crystal, symmetry, method, crystallographic density Dx [g/cm^3], cohesive energy per atom [eV per atom], D(EF) [per eV per atom]
ZrReSi, P-62m, DFT (PBE), 10.45, 6.97, 0.27